According to r²SCAN, YCu3Te3 [R-3] has an average Bader charge of Y of 1.80 e, an average Bader charge of Cu of 0.22 e and an average Bader charge of Te of -0.82 e.
At the r²SCAN level, Sn<sub>6</sub>PdCa<sub>2</sub> [Amm2, No. 38] shows an average Bader charge of Ca of 1.40 e, an average Bader charge of Pd of -1.01 e and an average Bader charge of Sn of -0.30 e.